First-principles data

B5GaN6 (P-62m, #189) by rev-vdW-DF2 -> conventional cell volume 115.7 Å³, number of atoms in the cell 12
marcasite iron(II) disulfide (Pnnm, #58) by TPSS -> conventional cell volume (6 atoms) 81.53 Å³, volume per atom 13.59 Å³
Ca2HP (P-3m1, #164) by DFT (LDA) -> conventional cell volume 87.96 Å³, number of atoms in the cell 4, volume per atom 21.99 Å³
B2NP (P3m1) by GFN1-xTB (tight binding) -> conventional cell volume (4 atoms) 35.87 Å³